{"compound": "SrYCuH6", "space_group": "I4mm", "method": "r2SCANh", "total spin moment per formula unit [μB]": 0.00}
{"compound": "FeCoAl4", "space_group": "P4/mmm", "method": "r²SCAN", "total spin moment per formula unit [μB]": 0.00}
{"compound": "Mn3PtN", "space_group": "P-4m2", "method": "mBEEF", "total spin moment per formula unit [μB]": 0.00}
{"compound": "NdPtSb", "space_group": "P6_3mc", "method": "r²SCAN", "remark": "4f moments left out", "total spin moment per formula unit [μB]": 0.00}